Ac3AuO6 [P2/m] | DFT-r2SCAN | mean Bader charge (Au): 1.04 e | mean Bader charge (Ac): 2.25 e | mean Bader charge (O): -1.30 e
Cu2CdSnTe3S [Cm], Te vacancy, site 2a at 0.61 0 0.19, in the growth that favours it most | r²SCAN+rVV10 with HSE06 band edges (remark: further charges may be stable) | formation energy with Fermi level in mid gap: 1.35 eV
Ba$_3$Sb$_2$S$_7$ [#15], O$_{S}$ center, 8f site at (0.25, 0.1, 0.63), most favorable growth conditions for the defect | r²SCAN+rVV10 with HSE06 band edges (remark: further charges may be stable) | formation energy with Fermi level in mid gap: 0.97 eV
AgAlSiTe$_4$ [#82] | DFT-r2SCAN | lowest optical phonon at the zone centre (negative if imaginary): 45.78 cm⁻¹ | mean lattice thermal conductivity at 300 K: 2.430 W/(m K) | lattice thermal conductivity across the c axis at 300 K: 2.358 W/(m K) | lattice thermal conductivity along the c axis at 300 K: 2.574 W/(m K) | mean lattice thermal conductivity at 300 K with a single isotope of each element: 2.462 W/(m K)
Al$_3$BC$_3$ [#194] | DFT-HSE06 | net moment: 0.00 μB per atom
C15H12Cl4N4S4 [C2/c] | r²SCAN+rVV10 | energy above hull: 326 meV/atom | cohesive energy: 4.64 eV/atom | density: 1.74 g/cm³
Sr$_3$GeS$_4$ [#31], positive charge carriers (holes) | HSE06+SOC | Seebeck coefficient at 300 K (doping 1e+18 per cm³): 512 μV/K | Seebeck coefficient at 300 K (doping 1e+19 per cm³): 316 μV/K | Seebeck coefficient at 300 K (doping 1e+20 per cm³): 138 μV/K | Seebeck coefficient at 300 K (doping 1e+21 per cm³): 26 μV/K
intermetallic Rb$_5$AuBi$_2$ [#166] | r²SCAN+rVV10 | energy of formation: -0.50 eV per atom
magnesium mercury cadmium sulfide MgHg$_2$CdS$_4$ [#121] | DFT-r2SCAN | powder d: 22.9 pm/V | largest d with pump and harmonic polarised alike: 31.3 pm/V | Miller ratio: 0.160 pm/V
zircon-type hafnium silicate, N$_{O}$-Y$_{Hf}$ pair | DFT-r2SCAN | transition level above valence band (0/-1): 1.23 eV | transition level above valence band (-1/-2): 2.30 eV
Mg$_2$NbBO$_6$ [#62] | DFT-r2SCAN | mean electron mass: 5.40 electron masses
CsIrS2 [P63/mmc], (11-20) surface, 9.4 Å film | DFT-r2SCAN | surface energy: 0.66 J/m²